Computed values

We ran PBEsol0 on rhombohedral PtHf2S6 (#148) and found that its calculated energy gap is 2.8 eV. We ran PBEsol on orthorhombic PtCo (#51) and found that its EPC constant λ for minority-spin electrons is 0.44 and its transport EPC parameter in the minority spin channel is 0.52.